According to PBEsol, the (100) face of FeHf4 in I4/m, #87 (11.5 Å slab) has an electronic density of states near the Fermi level (within about 0.2 eV) of 1.062 states/eV per atom and a maximum site-projected spin moment of 0.000 μ_B.

According to r2SCAN+rVV10, CuMn4C2As in P-6m2, #187 (in the Mn4AuC2As lattice) has an electronic density of states near the Fermi level (within about 0.2 eV) of 0.424 states/eV per atom, a DOS spin polarization near EF of -14.35 % and a maximum site-projected spin moment of 2.726 μ_B.

According to SOGGA, SrCaPt2Ga2 in P-3m1 has an electronic density of states near the Fermi level (within about 0.2 eV) of 0.580 states/eV per atom.

According to r2SCAN, Co2WTi3Ge3 in Amm2, #38 has an electronic density of states near the Fermi level (within about 0.2 eV) of 0.596 states/eV per atom.

At the r2SCAN+SOC level, moncheite (PtTe2) shows an electronic density of states near the Fermi level (within about 0.2 eV) of 0.388 states/eV per atom and an average Fermi velocity of 4.846 10⁵ m/s.

At the HSE06 level, Lu3PBi2 in P-3m1, #164 (-1.5% (0001) biaxial strain) shows an electronic density of states near the Fermi level (within about 0.2 eV) of 0.166 states/eV per atom.

According to r2SCAN+SOC, HfAgInSn in Pmmm has an electronic density of states near the Fermi level (within about 0.2 eV) of 0.378 states/eV per atom and an average Fermi velocity of 6.577 10⁵ m/s.

According to TM, a (001)-oriented film of SnTa (approximately 11 Å thick, with Pb on the outermost Sn sites) has an electronic density of states near the Fermi level (within about 0.2 eV) of 0.479 states/eV per atom.

According to LDA, Ga3Cd in Cmmm, #65 has an electronic density of states near the Fermi level (within about 0.2 eV) of 0.346 states/eV per atom and an average Fermi velocity of 12.04 10⁵ m/s.

According to PBEsol, Pd5Au in C2/m, #12 (under 16 GPa) has an electronic density of states near the Fermi level (within about 0.2 eV) of 1.649 states/eV per atom.

At the rVV10 level, In3Te4 in R-3m (+0.5% biaxial strain in the (0001) plane) shows an electronic density of states near the Fermi level (within about 0.2 eV) of 0.285 states/eV per atom, an E(ε) − E(0) of 0.294 meV per atom and a ⟨σ∥⟩ (tension positive) of 0.298 GPa.

According to r2SCAN, the (110) face of MoTa in I4/mmm, #139 (8.0 Å slab) has an electronic density of states near the Fermi level (within about 0.2 eV) of 0.970 states/eV per atom.